Simulation summary

| Crystal | Method | Remark | Pressure [GPa] |
|---|---|---|---|
| melt-quenched amorphous SiC<sub>8.091</sub> (3.146 g/cc) | r²SCAN+rVV10 | a learned potential made the glass | 5.3 |
| melt-quenched amorphous SiN:H (60 at.% Si, 19 at.% N and 21 at.% H, 2.312 g/cc) | r²SCAN+rVV10 | a learned potential made the glass | 1.8 |
| melt-quenched amorphous SiC<sub>0.37</sub> (2.321 g/cc) | r²SCAN+rVV10 | a learned potential made the glass | -5.1 |
| melt-quenched amorphous boron-nitrogen (59 at.% B and 41 at.% N, 3.486 g/cc) | r²SCAN+rVV10 | a learned potential made the glass; the glass is under strong stress | 42.5 |